DFT results

C15H15NO5 (P-1) | r2SCAN+rVV10 | energy above the ground-state hull: 184 meV atom⁻¹ | cohesive energy: 5.04 eV/atom | ρ: 1.55 g/cm^3
Sr2Mg3In (R-3m) | r²SCAN | shear modulus of elasticity: 21.1 GPa | E-modulus: 51.5 GPa | Poisson coefficient: 0.22 | ρ: 3.34 g/cm^3 | inverse volume compressibility: 30.8 GPa | elastic anisotropy (universal index): 0.18
CaNi2Si2 (I4/mmm) | r²SCAN | percentage lattice strain Δa/a at 1% volume dilatation: 0.35 | percentage change in lattice constant c for a volume change of 1%: 0.29
V3SiN (Cmcm) | r²SCAN | ε′(633 nm): -7.1 | ε2 at 633 nm: 27
HfTi3N4 (Cmmm) | r²SCAN | PDOS(EF) of hafnium 5d orbitals per eV per atom of Hf: 0.28 | PDOS(EF) of titanium 3d orbitals per eV per atom of Ti: 0.84 | PDOS(EF) of nitrogen 2p orbitals per eV per atom of N: 0.11
Cs2Pt3Se4 (Fmmm) | HSE | clamped-ion dielectric permittivity ε(∞): 6.15 | refractive index (RI): 2.48 | optical anisotropy Δn: 0.496 | reflectance in the transparent region below the gap: 0.181 | high-frequency polarizability α∞: 38.7 Å³ per formula unit
BiFe2Si2O9 (P1) | r2SCAN+U+rVV10 | stiffness matrix element C44: 16.7 GPa | stiffness matrix element C55: 21.3 GPa | stiffness matrix element C66: 63.2 GPa | stiffness matrix element C14: -4.4 GPa | stiffness matrix element C15: -6.1 GPa | stiffness matrix element C16: -7.5 GPa
CsAtF2 (R-3m) | r2SCAN shifted to the HSE06 gap + spin-orbit coupling | long-wavelength refractive index: 1.61 | clamped-ion dielectric permittivity ε(∞): 2.59 | refractive index at a wavelength of 589 nm: 1.64 | birefringence Δn at long wavelengths: 0.119 | Δn(589 nm): 0.119 | energy at which direct absorption first reaches 1 per micrometre: 3.38 eV
β-trisilicon tetranitride, oxygen-carbon pair (O_N–C_Si) | HSE (remark: C_Si–O_N(-7) can rearrange into a lower defect; the host may rearrange around C_Si–O_N(-7); C_Si–O_N(-7) may not be converged; some electrons of C_Si–O_N(-7) may be the host's own; C_Si(-4) can rearrange into a lower defect; some electrons of C_Si(-4) may be the host's own; C_Si(-4) may not be converged; the host may rearrange around O_N(-3); some electrons of O_N(-3) may be the host's own) | binding energy of the complex (Fermi energy at the conduction band edge, energy cost of separating the pair): 0.36 eV
InPtSi (Pnma) | MACE-MPA-0 (machine-learned potential) | ΔHf: -0.3 eV/atom
Ag2CoSnS4 (I-4), +0.5% biaxial strain parallel to (001) | PBEsol+DMFT | largest local d moment surviving at long times in the paramagnet: 2.777 μB | maximum instantaneous local moment of a d shell: 2.832 μB
C6H4Br2S3 (P21/c) | r2SCAN+rVV10 shifted to the HSE06 gap | real part of the refractive index at 589 nm with the electric field 11° off the a axis: 1.94 | refractive index at 589 nm for light polarized along b: 1.95 | n at 589 nm along the indicatrix axis 23° from the crystallographic c axis: 2.17